First-principles data

PET-OMat-S (machine-learned potential) predicts that MnPdY in Pmma (remark: not the ground state; doubtful: it relaxed to a cell whose proportions differ from the given one's by over 8%) has a bulk modulus K of 72 GPa. r2SCAN+rVV10 shifted to the HSE06 gap gives BiHoK$_{2}$S$_{4}$ in P2/m a refractive index extrapolated to infinite wavelength of 2.44, an ε$_{∞}$ of 5.95, a 589 nm refractive index of 2.61, a long-wavelength Δn of 0.196, a birefringence Δn at 589 nm of 0.258 and an Abbe number V$_{d}$ of 11.